r2SCAN+SOC gives Cs$_2$MgCdP$_2$ in P-4m2, No. 115 a r2SCAN+SOC band gap of 1.14 eV.
r2SCAN+SOC predicts that Pb$_3$(PO$_4$)$_2$ in C2/c, No. 15 has a r2SCAN+SOC band gap of 3.57 eV.
r2SCAN+SOC gives Ca$_2$Nb$_2$O$_7$ in Cmc2$_1$, No. 36 a r2SCAN+SOC band gap of 3.45 eV. When Ca2Nb2O7 (phase not stated) is measured, the band gap is 4.3 eV (powder).
r2SCAN+SOC gives AuGa$_5$Te$_8$ in C2, No. 5 a r2SCAN+SOC band gap of 0.11 eV.
r2SCAN+SOC predicts that Rb$_2$CdZn$_2$S$_4$ in C2/m, No. 12 has a r2SCAN+SOC band gap of 2.55 eV.
r2SCAN+SOC predicts that Hg2SBrCl in C2/m has a r2SCAN+SOC band gap of 1.89 eV.
r2SCAN+SOC predicts that Li2Sr4Al2Ta2ON8 in P21/c has a r2SCAN+SOC band gap of 3.20 eV.
r2SCAN+SOC gives silinaite (NaLiSi$_2$O$_5$·2H$_2$O) a r2SCAN+SOC band gap of 5.73 eV.
r2SCAN+SOC gives CsRbPtS$_2$ in Imm2, No. 44 a r2SCAN+SOC band gap of 1.51 eV.
r2SCAN+SOC gives C$_9$H$_{12}$O$_3$S in P2$_1$, No. 4 a r2SCAN+SOC band gap of 3.88 eV.
r2SCAN+SOC predicts that K$_2$ZnTiSe$_4$ in I-4, No. 82 has a r2SCAN+SOC band gap of 1.61 eV.
r2SCAN+SOC gives C$_6$H$_{11}$NO$_2$ in P-1, No. 2 a r2SCAN+SOC band gap of 5.35 eV.
r2SCAN+SOC predicts that SiSe in Imma has a r2SCAN+SOC band gap of 0.24 eV.
r2SCAN+SOC predicts that Tl$_2$ZnCl$_2$F$_2$ in C2/m, No. 12 has a r2SCAN+SOC band gap of 3.74 eV.
r2SCAN+SOC predicts that BiSbO$_3$ in C2/c, No. 15 has a r2SCAN+SOC band gap of 1.99 eV.
r2SCAN+SOC gives NaTlSO$_4$ in P31c, No. 159 a r2SCAN+SOC band gap of 4.45 eV.